First-principles data

At the r²SCAN level, Ba3Sr5Bi8O20 (space group No. 6) shows a cell volume of 726.5 Å³ and a number of formula units Z of 1.

At the r²SCAN level, LaTiNbO6 (space group No. 19) shows a cell volume of 454.3 Å³ and a number of atoms in the cell of 36.

According to r²SCAN, Zr12Sn2TcSiO32 (space group No. 1) has a unit cell volume of 555.8 Å³, a number of atoms in the cell of 48 and a volume per atom of 11.58 Å³.

At the PBEsol level, Cs4Si3Se3 (space group Fmm2) shows a volume of the unit cell of 1461 Å³, a number of formula units Z of 4 and a volume per atom of 36.53 Å³.

At the r²SCAN+D3(BJ) level, AgPd3Al3 (space group No. 44) shows a unit cell volume (14 atoms) of 207.0 Å³.

According to rev-vdW-DF2, ErPdSb (space group No. 216) has a unit cell volume (Z = 4) of 277.0 Å³.

At the r²SCAN level, HfZr3N2 (space group Amm2) shows a unit cell volume of 191.3 Å³, a number of formula units Z of 2 and a volume per atom of 15.94 Å³.

According to r²SCAN, niobium dioxide fluoride (NbO2F) (space group No. 9) has a unit cell volume (Z = 4) of 237.3 Å³.